Calculated properties

tetragonal ZrCu4Si2 (P42/mnm, No. 136) was studied in r2SCAN, where its states at the Fermi level equals 0.33 per eV per atom.
Within r2SCAN, monoclinic Ti4InSb (C2/m, No. 12) is found to have a states at the Fermi level of 0.82 per eV per atom.